Calculated properties

[r2SCAN meta-GGA] Cr2Zn2CoNi (Amm2, orthorhombic): conventional cell volume = 138.8 Å³, number of atoms in the cell = 12
[DFT (PBEsol)] Y4P3S (Pm-3m, cubic): unit cell volume (Z = 1) = 172.5 Å³